{"compound": "copper tin telluride (Cu2SnTe3)", "space_group": "#9", "method": "SevenNet-0 (machine-learned potential)", "volume of the conventional unit cell (24 atoms) [Å³]": 707.1}
{"compound": "SiNiGe", "space_group": "#194", "method": "SevenNet-l3i5 (machine-learned potential)", "cell volume V (6 atoms) [Å³]": 83.66}